Calculated properties

compound, space group, theory, net magnetic moment μ [μ_B/atom]
Cs2Tl7I9, C2/m, PBE, 0.00